Compound & Symmetry & Method & Field gradient Vzz (Cu) [×10²¹ V/m²] & Field gradient's asymmetry (Cu) & Quadrupole coupling size (Cu) [MHz] & Highest NQR line (Cu) [MHz] & Field gradient Vzz (Bi) [×10²¹ V/m²] & Field gradient's asymmetry (Bi) \\
\hline
CuAu$_5$Bi$_4$ & I4, No. 79 & DFT (r2SCAN) & -2.41 & 0.00 & 12.8 & 6.42 & -8.47 & 0.77 \\